tetragonal HfZrTi2O8 (hafnium zirconium titanium oxide) (P-4m2) by MACE-MPA-0 (machine-learned potential) → unit cell volume 130.7 Å³, number of formula units Z 1, volume per atom 10.90 Å³
3C-GeC by DFT-PBEsol → cell volume (8 atoms) 96.00 Å³
tetragonal intermetallic Ag7Cu (P4/mmm) by DFT (r2SCAN) → volume of the conventional unit cell (8 atoms) 132.6 Å³
half-Heusler YPdSb by DFT (r2SCAN) → volume of the conventional unit cell 284.3 Å³, number of formula units Z 4, volume per atom 23.69 Å³
rhombohedral LuGaO3 (lutetium gallium oxide) (R-3c) by hybrid DFT (HSE06) → cell volume (hexagonal axes) 322.7 Å³, number of atoms in the cell 30
rhombohedral MgSn(BO3)2 (R-3) by hybrid DFT (HSE06) → volume of the conventional unit cell (hexagonal axes, 30 atoms) 287.7 Å³
hexagonal intermetallic TaRuCo (P63/mmc) by hybrid DFT (HSE06) → unit cell volume (Z = 2) 80.62 Å³
rhombohedral MgTe (magnesium telluride) (R-3m) by rev-vdW-DF2 → volume of the unit cell (hexagonal axes) 399.3 Å³, number of atoms in the cell 12
triclinic intermetallic PdCo2Sn4 (P-1) by DFT-PBEsol → cell volume (7 atoms) 127.5 Å³
cubic intermetallic CaAuAgIn (F-43m) by DFT (r2SCAN) → conventional cell volume 340.3 Å³, number of formula units Z 4
triclinic Sr2B2S5 (P1) by r2SCAN+rVV10 → unit cell volume 222.9 Å³, number of formula units Z 1, volume per atom 24.77 Å³
hexagonal WMoSe2Te2 (P-6m2) by r2SCAN+D3(BJ) → unit cell volume 137.1 Å³, number of atoms in the cell 6
Zn4SSe2Te (R3m) by DFT (r2SCAN) → conventional cell volume (hexagonal axes) 559.8 Å³, number of formula units Z 3, volume per atom 23.32 Å³
orthorhombic intermetallic Pd5Ni7 (Cmmm) by DFT-PBEsol → conventional cell volume (Z = 2) 295.3 Å³
tetragonal Fe3P (iron phosphide) (I-4) by DFT (r2SCAN) → unit cell volume 363.5 Å³, number of atoms in the cell 32
tetragonal intermetallic PdNi4 (I4/mmm) by PET-OMat-S (machine-learned potential) → unit cell volume (10 atoms) 117.6 Å³
Zr3Fe3CuGe2 (P-62m) by DFT (r2SCAN) → unit cell volume 146.1 Å³, number of formula units Z 1
Ti5Mn4Cu (P4/mmm) by DFT-PBEsol → unit cell volume (Z = 1) 129.5 Å³, volume per atom 12.95 Å³
cubic YBO3 (Pm-3m) by MACE-MPA-0 (machine-learned potential) → cell volume 42.92 Å³, number of formula units Z 1
CsCr2F11 (I222) by r2SCAN+U → unit cell volume (28 atoms) 473.2 Å³
orthorhombic intermetallic YPd2Cu2Ag (Imm2) by DFT (r2SCAN) → conventional cell volume 193.9 Å³, number of atoms in the cell 12
monoclinic ZnCdSi2As4 (C2) by hybrid DFT (HSE06) → unit cell volume 364.2 Å³, number of formula units Z 2
rhombohedral TaCoSi (tantalum cobalt silicide) (R-3m) by SevenNet-l3i5 (machine-learned potential) → conventional cell volume (hexagonal axes) 273.2 Å³, number of formula units Z 6
monoclinic CuGa3V4O16 (copper gallium vanadium oxide) (P2/m) by r2SCAN+U → cell volume 274.1 Å³, number of atoms in the cell 24